DFT results

LuSbO4 (space group I41/amd) by DFT-r2SCAN -> onset of strong absorption (10 per μm) 3.906 eV, reflectance at 589 nm 12.07 %, refractive index at 589 nm 2.065, extinction coefficient at 589 nm 0.000, refractive index at 193 nm 2.157, extinction coefficient at 193 nm 0.295
Cd2Al8As7PS2 (space group Pm) by DFT-r2SCAN -> onset of strong absorption (10 per μm) 3.277 eV, reflectance at 589 nm 26.01 %, refractive index at 589 nm 3.082, extinction coefficient at 589 nm 0.004, refractive index at 193 nm 1.628, extinction coefficient at 193 nm 2.536
SrAl2P2 (space group P63/mmc) by LAK -> onset of strong absorption (10 per μm) 2.322 eV, reflectance at 589 nm 31.43 %, refractive index at 589 nm 3.534, extinction coefficient at 589 nm 0.239, refractive index at 193 nm 1.505, extinction coefficient at 193 nm 2.548
K2Li2TiSe4 (space group C222) by DFT-HSE06 -> onset of strong absorption (10 per μm) 3.476 eV, reflectance at 589 nm 14.29 %, refractive index at 589 nm 2.215, extinction coefficient at 589 nm 0.000, refractive index at 193 nm 2.178, extinction coefficient at 193 nm 1.140
KMgIrCl6 (space group P312), constrained to the RbMgIrCl6 lattice by DFT-r2SCAN -> onset of strong absorption (10 per μm) 4.325 eV, reflectance at 589 nm 9.484 %, refractive index at 589 nm 1.890, extinction coefficient at 589 nm 0.000, refractive index at 193 nm 1.628, extinction coefficient at 193 nm 1.204
TiZrO4 (space group C2/m) by mBJ -> onset of strong absorption (10 per μm) 4.204 eV, reflectance at 589 nm 13.57 %, refractive index at 589 nm 2.167, extinction coefficient at 589 nm 0.000, refractive index at 193 nm 2.243, extinction coefficient at 193 nm 1.229; vs observed: TiZrO4 (Pbcn): refractive index 2.2 (film, at 500 nm)
KAlSiO4 (space group I-4) by r2SCAN0 -> onset of strong absorption (10 per μm) 9.203 eV, reflectance at 589 nm 3.457 %, refractive index at 589 nm 1.457, extinction coefficient at 589 nm 0.000, refractive index at 193 nm 1.540, extinction coefficient at 193 nm 0.000; vs observed: KAlSiO4 (kaliophilite): refractive index 1.532 (at 589 nm, single tabulated index)
In2MoWN6 (space group R3) by DD-r2SCANH -> onset of strong absorption (10 per μm) 2.683 eV, reflectance at 589 nm 31.91 %, refractive index at 589 nm 3.596, extinction coefficient at 589 nm 0.000, refractive index at 193 nm 2.037, extinction coefficient at 193 nm 1.442